DFT results

| formula | space group | system | theory | remark | result |
|---|---|---|---|---|---|
| Sr2ZnN2 | I4/mmm | C-on-N substitution (CN), in the growth limit that most favours this defect | r2SCAN with HSE06 band edges | further charges may be stable | defect formation energy at the valence band maximum (q = 0) 2.77 eV; defect formation energy at the valence band maximum (q = -1) 3.88 eV |
| film of MgAl2C2 (0001) (P-3m1) on Si (111) (Fd-3m) | - | - | r2SCAN+rVV10 | - | closest atomic contact across the interface 1.91 angstrom |